DFT results

PBEsol gives tetragonal CrVMoTaC<sub>2</sub> [P4mm] a conventional cell volume of 67.48 Å³ and a number of formula units Z of 1. r2SCAN gives Ac2HgCdIn2Ga4 [P-4m2] a conventional cell volume of 241.8 Å³, a number of formula units Z of 1 and a volume per atom of 24.18 Å³. LDA gives infinite-layer NiLaO<sub>2</sub> a conventional cell volume of 49.63 Å³ and a number of formula units Z of 1. SCAN+rVV10 gives trigonal ZnLiNaO<sub>2</sub> [P3m1] a conventional cell volume of 52.63 Å³, a number of atoms in the cell of 5 and a volume per atom of 10.53 Å³.